We ran DFT-r2SCAN on the americium magnesium phosphide AmMg3P3 [P63/mmc, hexagonal] and found that its imaginary part of the dielectric constant due to interband transitions at 3 eV is 3.9 and its imaginary part of the dielectric constant due to interband transitions at 5 eV is 10.
We ran DFT-r2SCAN on YAu2Zn intermetallic [Pnma, orthorhombic] and found that its imaginary part of the dielectric constant due to interband transitions at 3 eV is 9.4 and its imaginary part of the dielectric constant due to interband transitions at 5 eV is 7.5.
When Ca3Pd2Ag4 intermetallic [C2/m, monoclinic] is calculated with DFT-r2SCAN, the imaginary part of the dielectric constant due to interband transitions at 3 eV is 6.6 and the imaginary part of the dielectric constant due to interband transitions at 5 eV is 3.7.
When NiPd3Sn2 intermetallic [Ibam, orthorhombic] is calculated with DFT-r2SCAN, the imaginary part of the dielectric constant due to interband transitions at 0.5 eV is 60, the imaginary part of the dielectric constant due to interband transitions at 0.75 eV is 55, the imaginary part of the dielectric constant due to interband transitions at 1 eV is 54, the imaginary part of the dielectric constant due to interband transitions at 1.25 eV is 56, the imaginary part of the dielectric constant due to interband transitions at 1.5 eV is 29 and the imaginary part of the dielectric constant due to interband transitions at 2 eV is 19.
When Ta4Nb4Tc intermetallic [I4/mmm, tetragonal] is calculated with DFT-r2SCAN, the imaginary part of the dielectric constant due to interband transitions at 3 eV is 21 and the imaginary part of the dielectric constant due to interband transitions at 5 eV is 18.
We ran DFT-r2SCAN on Hf2Pd3Au4 [C2/m] and found that its imaginary part of the dielectric constant due to interband transitions at 0.5 eV is 47, its imaginary part of the dielectric constant due to interband transitions at 0.75 eV is 35, its imaginary part of the dielectric constant due to interband transitions at 1 eV is 25, its imaginary part of the dielectric constant due to interband transitions at 1.25 eV is 19, its imaginary part of the dielectric constant due to interband transitions at 1.5 eV is 21 and its imaginary part of the dielectric constant due to interband transitions at 2 eV is 20.
We ran DFT-r2SCAN on SrMg3Zn intermetallic [P21/m, monoclinic] and found that its imaginary part of the dielectric constant due to interband transitions at 0.5 eV is 106, its imaginary part of the dielectric constant due to interband transitions at 0.75 eV is 73, its imaginary part of the dielectric constant due to interband transitions at 1 eV is 49, its imaginary part of the dielectric constant due to interband transitions at 1.25 eV is 32, its imaginary part of the dielectric constant due to interband transitions at 1.5 eV is 27 and its imaginary part of the dielectric constant due to interband transitions at 2 eV is 15.
When NiPdCu2 intermetallic [P4/mmm, tetragonal] is calculated with DFT-r2SCAN, the imaginary part of the dielectric constant due to interband transitions at 0.5 eV is 78, the imaginary part of the dielectric constant due to interband transitions at 0.75 eV is 45, the imaginary part of the dielectric constant due to interband transitions at 1 eV is 39, the imaginary part of the dielectric constant due to interband transitions at 1.25 eV is 33, the imaginary part of the dielectric constant due to interband transitions at 1.5 eV is 28 and the imaginary part of the dielectric constant due to interband transitions at 2 eV is 18.
We ran DFT-r2SCAN on NdCuAl intermetallic [P-62m, hexagonal] and found that its imaginary part of the dielectric constant due to interband transitions at 0.5 eV is 56, its imaginary part of the dielectric constant due to interband transitions at 0.75 eV is 40, its imaginary part of the dielectric constant due to interband transitions at 1 eV is 36, its imaginary part of the dielectric constant due to interband transitions at 1.25 eV is 33, its imaginary part of the dielectric constant due to interband transitions at 1.5 eV is 27 and its imaginary part of the dielectric constant due to interband transitions at 2 eV is 22.
We ran DFT-r2SCAN on RbAu4In2 intermetallic [I4/mcm, tetragonal] and found that its imaginary part of the dielectric constant due to interband transitions at 0.5 eV is 103, its imaginary part of the dielectric constant due to interband transitions at 0.75 eV is 41, its imaginary part of the dielectric constant due to interband transitions at 1 eV is 20, its imaginary part of the dielectric constant due to interband transitions at 1.25 eV is 13, its imaginary part of the dielectric constant due to interband transitions at 1.5 eV is 11 and its imaginary part of the dielectric constant due to interband transitions at 2 eV is 12.
We ran DFT-r2SCAN on ScRuIrGa intermetallic [Pmmm, orthorhombic] and found that its imaginary part of the dielectric constant due to interband transitions at 3 eV is 15 and its imaginary part of the dielectric constant due to interband transitions at 5 eV is 12.
When the manganese bismuth telluride Mn2BiTe [P-6m2, hexagonal] is calculated with DFT-r2SCAN, the imaginary part of the dielectric constant due to interband transitions at 0.5 eV is 11, the imaginary part of the dielectric constant due to interband transitions at 0.75 eV is 4.5, the imaginary part of the dielectric constant due to interband transitions at 1 eV is 6.2, the imaginary part of the dielectric constant due to interband transitions at 1.25 eV is 13, the imaginary part of the dielectric constant due to interband transitions at 1.5 eV is 24 and the imaginary part of the dielectric constant due to interband transitions at 2 eV is 28.